DFT results

PET-OMat-S (machine-learned potential) gives InZr (space group Pm-3m) a conventional cell volume (2 atoms) of 44.94 Å³.

MACE-MPA-0 (machine-learned potential) predicts that AgGaSeTe (space group Cc) has a volume of the unit cell (Z = 4) of 459.1 Å³.

LDA gives AuSnY (space group R3m) a unit cell volume (hexagonal axes) of 1048 Å³ and a number of formula units Z of 15.

PBEsol predicts that Au4Bi3Sn2 (space group C2/m) has a conventional cell volume of 439.5 Å³ and a number of atoms in the cell of 18.

r2SCAN+rVV10 gives Br2Cl2In2Pb (space group C2/m) a unit cell volume (Z = 2) of 459.2 Å³.

PET-OMat-S (machine-learned potential) gives Al6Cu2MoNb3 (space group P3m1) a unit cell volume of 180.6 Å³ and a number of formula units Z of 1.

r2SCAN gives W5Si2 (space group I4/mmm) a unit cell volume of 207.6 Å³, a number of formula units Z of 2 and a volume per atom of 14.83 Å³.

PBE+U gives FeLiO4Ti (space group Imma) a unit cell volume of 303.5 Å³ and a number of formula units Z of 4.

PBEsol predicts that Y4S3O3 (space group Pnc2) has a cell volume of 406.1 Å³ and a number of atoms in the cell of 20.

r2SCAN+rVV10 gives CdCl4Zn (space group P2/c) a unit-cell volume of 273.1 Å³ and a number of formula units Z of 2.

r2SCAN gives BGaP2 (space group P-4m2) a unit cell volume (Z = 1) of 63.39 Å³ and a volume per atom of 15.85 Å³.

LDA predicts that titanium ditelluride (space group Fdd2) has a cell volume V (Z = 24) of 1952 Å³ and a volume per atom of 27.11 Å³.

HSE06 predicts that Pd2Pt3 (space group P-3m1) has a conventional cell volume of 75.05 Å³, a number of formula units Z of 1 and a volume per atom of 15.01 Å³.

vdW-DF-C09 predicts that AuCuLu2 (space group Fm-3m) has a volume of the conventional unit cell (Z = 4) of 316.5 Å³.

r2SCAN gives magnesium titanate (space group R-3c) a cell volume V (hexagonal axes) of 307.2 Å³ and a number of formula units Z of 6.

r2SCAN predicts that H6LuNaRh (space group F-43m) has a cell volume (Z = 4) of 326.9 Å³.

PBEsol gives B8N7P (space group P3m1) a conventional cell volume (Z = 1) of 105.2 Å³ and a volume per atom of 6.575 Å³.

LDA predicts that MoRu2Zr3 (space group P4/mmm) has a volume of the unit cell (Z = 1) of 101.5 Å³.

vdW-DF-C09 predicts that AlCu2Mn Heusler alloy has a unit cell volume of 199.1 Å³ and a number of atoms in the cell of 16.

PET-OMAD-S (machine-learned potential) predicts that CaHNSr (space group Imma) has a unit cell volume (Z = 8) of 557.0 Å³ and a volume per atom of 17.40 Å³.

PET-OMat-S (machine-learned potential) gives Mo5NbPt2 (space group P-4m2) a cell volume V (8 atoms) of 127.9 Å³.

PBEsol gives Se4Sr5Te (space group Immm) a unit cell volume of 620.0 Å³, a number of formula units Z of 2 and a volume per atom of 31.00 Å³.

r2SCAN+U gives F8Li3V2 (space group P21/c) a unit cell volume (Z = 2) of 277.9 Å³.

optB88-vdW gives Si5Sn (space group C2/m) a volume of the conventional unit cell of 545.5 Å³, a number of formula units Z of 4 and a volume per atom of 22.73 Å³.

PBEsol predicts that MgScNS (space group P4/mmm) has a volume of the conventional unit cell of 56.46 Å³ and a number of atoms in the cell of 4.

MACE-MPA-0 (machine-learned potential) predicts that Au4MnO4 (space group I-42m) has a cell volume V (18 atoms) of 279.4 Å³.

r2SCAN predicts that CaCu2S2 (space group P-3m1) has a conventional cell volume of 85.45 Å³ and a number of formula units Z of 1.

PBEsol predicts that MoN2Ta (space group P3m1) has a volume of the conventional unit cell of 163.1 Å³, a number of atoms in the cell of 16 and a volume per atom of 10.19 Å³.

PBE+U predicts that CsF6FeSc (space group Imma) has a cell volume of 644.8 Å³ and a number of atoms in the cell of 36.

r2SCAN+rVV10+SOC predicts that C2MoSi (space group P63mc) has a unit-cell volume of 92.54 Å³ and a number of formula units Z of 2.

SCAN+rVV10 predicts that LaPd4Zn (space group Cmmm) has a volume of the conventional unit cell of 212.8 Å³ and a number of formula units Z of 2.

HSE06 predicts that Ni2ReTi3 (space group P4/mmm) has a unit cell volume (6 atoms) of 83.40 Å³ and a volume per atom of 13.90 Å³.